First-principles data

Crystal & Space group & Theory & Remark & Result \\
\hline
CaSc$_4$Ga$_5$ & P4/mmm, #123 & PET-OMAD-S (machine-learned potential) & - & volume of the conventional unit cell 190.5 Å³; number of atoms in the cell 10; volume per atom 19.05 Å³ \\
PdPS & Pbcn, #60 & r²SCAN+rVV10 & - & volume of the conventional unit cell (24 atoms) 434.6 Å³ \\
hexagonal ZrO & P$\bar{6}$2m, #189 & BLYP & - & volume of the conventional unit cell 81.55 Å³; number of formula units Z 3 \\
Pd$_4$GeV & P$\bar{6}$m2, #187 & MACE-MPA-0 (machine-learned potential) & - & volume of the conventional unit cell 90.89 Å³; number of formula units Z 1; volume per atom 15.15 Å³ \\
BaSrLuBiO6 & Pc & DFT (r2SCAN) & - & volume of the conventional unit cell 300.6 Å³; number of formula units Z 2 \\
Mg$_3$Hf$_4$Zr$_2$N$_3$ & P$\bar{1}$, #2 & DFT (PBEsol) & - & volume of the conventional unit cell (12 atoms) 205.3 Å³; volume per atom 17.11 Å³ \\
TiPt7 & I4/mmm & DFT (PBEsol) & - & volume of the conventional unit cell 238.4 Å³; number of atoms in the cell 16; volume per atom 14.90 Å³ \\
RbMnS$_2$ & Fddd, #70 & r²SCAN+rVV10 & - & volume of the conventional unit cell 1695 Å³; number of atoms in the cell 64 \\
Ti$_2$In & P6$_3$/mmc, #194 & r²SCAN+D3(BJ) & - & volume of the conventional unit cell 108.2 Å³; number of atoms in the cell 6 \\
Cu2ZnSnSe4 & C2 & DFT (r2SCAN) & - & volume of the conventional unit cell 370.2 Å³; number of atoms in the cell 16; volume per atom 23.14 Å³ \\
ScAl$_3$N$_4$ & Pm, #6 & MACE-MPA-0 (machine-learned potential) & - & volume of the conventional unit cell 92.42 Å³; number of formula units Z 1; volume per atom 11.55 Å³ \\
KTaO3 & Pm-3m & PW91 & - & volume of the conventional unit cell (Z = 1) 64.85 Å³; volume per atom 12.97 Å³ \\
Pd$_2$Cu$_2$InSn & I4mm, #107 & SevenNet-0 (machine-learned potential) & - & volume of the conventional unit cell 204.9 Å³; number of formula units Z 2 \\
Sn$_3$Ge$_2$CPb$_2$ & R3m, #160 & rev-vdW-DF2 & - & volume of the conventional unit cell (hexagonal axes, Z = 3) 714.3 Å³ \\
ZnSbSe$_2$S & P$\bar{1}$, #2 & r²SCAN+D4 & - & volume of the conventional unit cell 245.0 Å³; number of formula units Z 2 \\
Al$_9$Tl$_3$N$_2$ & P$\bar{3}$m1, #164 & hybrid DFT (HSE06) & - & volume of the conventional unit cell (Z = 1) 257.6 Å³ \\
Ba3Pd4In7 & C2/m & DFT (r2SCAN) & - & volume of the conventional unit cell 709.5 Å³; number of atoms in the cell 28; volume per atom 25.34 Å³ \\
PNO$_2$F$_6$ & Cmmm, #65 & r²SCAN+D3(BJ) & doubtful: two programs disagree under rVV10 & volume of the conventional unit cell (20 atoms) 232.2 Å³ \\
Mn2FeCo & Pmm2 & MACE-MPA-0 (machine-learned potential) & - & volume of the conventional unit cell 42.34 Å³; number of formula units Z 1 \\
La$_2$Ag$_4$MgCd & P4/mmm, #123 & MACE-MPA-0 (machine-learned potential) & - & volume of the conventional unit cell 194.7 Å³; number of formula units Z 1 \\
Zr$_2$CN$_4$ & P$\bar{3}$m1, #164 & PET-OMAD-S (machine-learned potential) & - & volume of the conventional unit cell (Z = 1) 86.32 Å³; volume per atom 12.33 Å³ \\
In3Ga2P2Sb3 & R3m & DFT (r2SCAN) & - & volume of the conventional unit cell (hexagonal axes) 867.7 Å³; number of formula units Z 3 \\
LaThI6 & I4/m & r²SCAN+rVV10 & - & volume of the conventional unit cell 1372 Å³; number of formula units Z 4; volume per atom 42.88 Å³ \\
SrCd2Ge2 & I4/mmm & DFT (r2SCAN) & - & volume of the conventional unit cell (Z = 2) 239.2 Å³ \\